Simulation summary

| Compound | Symmetry | Case | Method | Result |
|---|---|---|---|---|
| AuAg4Sn | Amm2 | (010) surface, 9.2 Å film | DFT-PBEsol | electronic DOS in a window of about ±0.2 eV centered on the Fermi energy 0.355 states/eV per atom |
| La4SnBiTe2 | P2/m | - | r2SCAN+rVV10 | Fermi-level density of states 0.31 per eV per atom |
| orthorhombic RbPdRhF<sub>6</sub> | Imma | - | DFT-r2SCAN | calculated energy band gap 1.5 eV |
| cubic K<sub>4</sub>MgPu<sub>3</sub>O<sub>12</sub> | Im-3m | - | DFT-r2SCAN | hull distance 42 meV per atom; cohesive energy per atom 5.02 eV per atom; calculated density 6.26 g/cm³; formation energy with SOC -2.646 eV per atom |